Computed values

Lu2N (space group P63/mmc) by r²SCAN → unit cell volume 112.3 Å³, number of formula units Z 2
K2NiF4-type barium orthostannate by r²SCAN → volume of the unit cell 230.2 Å³, number of atoms in the cell 14
L12 NiAu3 (space group Pm-3m) by MACE-MPA-0 (machine-learned potential) → cell volume V (Z = 1) 65.39 Å³
Mg4Zn4S7Se (space group P3m1) by HSE → cell volume (16 atoms) 347.4 Å³
B<sub>4</sub>N<sub>3</sub>P (space group P-6m2, no. 187) by PBE+D3(BJ) → conventional cell volume (Z = 1) 85.55 Å³
silicon dioxide (SiO<sub>2</sub>) (space group I4<sub>1</sub>/amd, no. 141) by vdW-DF2 → unit cell volume (Z = 4) 109.5 Å³
AcBeSi (space group I41md) by r²SCAN → unit cell volume 269.3 Å³, number of atoms in the cell 12, volume per atom 22.44 Å³
zinc-blende AlP (space group F-43m) by GFN1-xTB (tight binding) → unit cell volume (8 atoms) 172.0 Å³, volume per atom 21.50 Å³
MnIr<sub>2</sub>Al<sub>3</sub> (space group P4/mmm, no. 123) by r²SCAN → unit cell volume (6 atoms) 81.21 Å³
Pt<sub>7</sub>Ag<sub>5</sub> (space group P2/m, no. 10) by r²SCAN → unit cell volume (Z = 1) 191.3 Å³
DyLaCdZn (space group F-43m) by DFT-LDA → conventional cell volume 395.4 Å³, number of atoms in the cell 16
ZnPbO<sub>3</sub> (space group R32, no. 155) by HSEsol → volume of the unit cell (hexagonal axes) 357.9 Å³, number of formula units Z 6
dolomite-type CaSn(BO<sub>3</sub>)<sub>2</sub> by GGA-PBE → unit cell volume (hexagonal axes, Z = 3) 342.0 Å³, volume per atom 11.40 Å³
ZrPt<sub>2</sub>Ag (space group I4/mmm, no. 139) by r²SCAN → cell volume (Z = 2) 134.4 Å³, volume per atom 16.80 Å³
Ca<sub>2</sub>CuSi (space group Fm-3m, no. 225) by r2SCAN+SOC → volume of the unit cell (Z = 4) 357.2 Å³
MoSeTe (space group P3m1, no. 156) by optB88-vdW → cell volume (Z = 1) 71.82 Å³
Ca<sub>2</sub>SCl<sub>2</sub> (space group P-3m1, no. 164) by r²SCAN → unit-cell volume 132.1 Å³, number of atoms in the cell 5
scheelite-type calcium molybdate by DFT-LDA → cell volume (Z = 4) 291.2 Å³
MoFe<sub>2</sub> Laves phase (space group P6<sub>3</sub>/mmc, no. 194) by r²SCAN → volume of the unit cell 156.5 Å³, number of formula units Z 4, volume per atom 13.04 Å³
Ga3InP3Sb (space group Pmm2) by GFN1-xTB (tight binding) → unit-cell volume 196.8 Å³, number of formula units Z 1, volume per atom 24.59 Å³
Na<sub>2</sub>LiInI<sub>4</sub> (space group I4/mmm, no. 139) by r²SCAN → volume of the unit cell 559.9 Å³, number of atoms in the cell 16
Ru2IrNi2Al5 (space group P4mm) by GGA-PBEsol → conventional cell volume 126.6 Å³, number of formula units Z 1
Sb4SSeTe4 (space group Cm) by SevenNet-0+D3(BJ) (machine-learned potential) → conventional cell volume 586.0 Å³, number of formula units Z 2
Pb2Hf2N3F3 (space group Pmmm) by PET-OMat-S (machine-learned potential) → unit-cell volume 151.0 Å³, number of atoms in the cell 10
Sr<sub>8</sub>Mg (space group I4/mmm, no. 139) by PET-MAD-S 1.6 (machine-learned potential) → volume of the unit cell (Z = 2) 935.2 Å³
AgNb<sub>8</sub>Mo<sub>3</sub>O<sub>30</sub>(O<sub>2</sub>) (space group P1, no. 1) by r²SCAN → unit cell volume (Z = 1) 622.6 Å³, volume per atom 14.15 Å³
Bi3Se4 (space group R-3m) by DFT-LDA → cell volume V (hexagonal axes, Z = 3) 576.0 Å³
cesium strontium iodide (CsSrI<sub>3</sub>) (space group Cm, no. 8) by GGA-PBEsol → volume of the unit cell 517.1 Å³, number of atoms in the cell 10, volume per atom 51.71 Å³
Ga<sub>2</sub>AlAs<sub>3</sub> (space group Cm, no. 8) by GGA-PBE → unit cell volume (Z = 2) 284.1 Å³, volume per atom 23.67 Å³
In<sub>2</sub>Al<sub>2</sub>P<sub>3</sub>As (space group Pm, no. 6) by MACE-MPA-0 (machine-learned potential) → cell volume (8 atoms) 193.0 Å³, volume per atom 24.12 Å³
C<sub>32</sub>H<sub>32</sub>CuN<sub>2</sub>O<sub>10</sub> (space group P-1, no. 2) by r2SCAN+rVV10 → unit cell volume 707.6 Å³, number of atoms in the cell 77
Nb<sub>3</sub>Sn<sub>2</sub>S<sub>5</sub>Se<sub>5</sub> (space group P3m1, no. 156) by r2SCAN+D3(BJ) → unit-cell volume (15 atoms) 332.5 Å³